Formula, Space group, Functional, Remark, Result
rhombohedral TiCrCN, "R3m, no. 160", DFT (PBE), not the ground state, conventional cell volume (hexagonal axes) 111.9 Å³; number of formula units Z 3
Fe3Cr2V(PO4)6, P1, r²SCAN+U, -, conventional cell volume 422.3 Å³; number of formula units Z 1